Calculated properties

Compound & Symmetry & System & Functional & Result \\
\hline
Bi4Ni2Mg & Cmcm, no. 63 & (001) slab, terminated by 2 Bi, with MgNi2 beneath & r2SCAN+rVV10 & E_vac − EF 3.99 eV \\
Föppl-structure LiO & - & - & HSE06+BSE & binding energy of the first direct exciton 2.556 eV; lowest dipole-allowed exciton energy 3.626 eV \\
MgZnSe2 & P4/mmm & - & BEEF-vdW & Debye temperature from elastic constants 321.0 K \\
YSi(001) [Cmcm] with a LaMg2(111) [Fd-3m] overlayer & - & - & r2SCAN+rVV10 & interfacial work of separation 1.74 J/m²; shortest interfacial contact distance 2.89 angstrom; contact potential difference Φ(LaMg2) − Φ(YSi) -0.09 eV \\